Simulation summary

Task: estimate the r²SCAN result for the (100) Nb$_5$MoSn$_2$ surface in P$\bar{4}$m2, tetragonal (half a plane of NbMoSn termination above Nb).
Answer: work function 4.15 eV

Task: estimate the MACE-MPA-0 (machine-learned potential) result for MnCu$_4$ZnGaSn in P4/mmm, tetragonal.
Answer: volume 14.4 Å³ per atom

Q: What does r2SCAN+rVV10 with HSE06 band edges give for Pnma BaCO3(001) on Pc Ag2ZnSiS4(010)?
A: The valence offset (film less substrate) is -0.40 eV and the conduction offset (film less substrate) is 2.89 eV.

Q: What does r²SCAN give for RuPdZnSn in Pmmm?
A: The interband ε2 (0.5 eV) is 20, the interband ε2 (0.75 eV) is 21, the interband ε2 (1 eV) is 22, the interband ε2 (1.25 eV) is 26, the interband ε2 (1.5 eV) is 19 and the interband ε2 (2 eV) is 13.

Q: What does r2SCAN+rVV10 give for C18H14F6N2 in P21/c?
A: The electrons per atom (filled shells, F 2p) is 5.1 and the band centre from the valence band top (filled shells, F 2p) is -6.08 eV.

Q: What does PET-OMAD-S (machine-learned potential) give for Ba$_2$AuO$_2$F in R$\bar{3}$m, rhombohedral?
A: The shear modulus (Hill average) is 9.55 GPa, the Young's modulus (Hill average) is 26.79 GPa, the elastic constant C11 is 75.39 GPa, the elastic constant C12 is 54.19 GPa, the elastic constant C13 is 38.57 GPa and the elastic constant C33 is 40.68 GPa.

Q: What does r2SCAN+SOC give for holes in LiSr$_2$NH$_2$ in Pnma, orthorhombic (remark: The holes are so heavy that they may hop rather than move in bands, which the calculation assumes)?
A: The Seebeck coefficient at 300 K (doping 1e+18 per cm³) is 842 μV/K, the Seebeck coefficient at 300 K (doping 1e+19 per cm³) is 643 μV/K, the Seebeck coefficient at 300 K (doping 1e+20 per cm³) is 445 μV/K and the Seebeck coefficient at 300 K (doping 1e+21 per cm³) is 244 μV/K.

Task: estimate the r2SCAN shifted to the HSE06 gap result for RbCo$_5$S$_8$ in C2/m, monoclinic.
Answer: refractive index at long wavelengths 3.69, electronic permittivity 13.6, refractive index at 589 nm 4.62, birefringence at long wavelengths 0.389, birefringence at 589 nm 0.719 and onset of direct absorption at 1 per μm 1.65 eV